First-principles data

Crystal; Space group; Method; Result
monoclinic Cu₂HgSiTe₂Se₂; C2; r2SCAN+rVV10; unit cell volume (16 atoms) 396.5 Å³
tetragonal HfGeN₂O; I4mm; HSE06; "unit cell volume 150.5 Å³; number of atoms in the cell 10"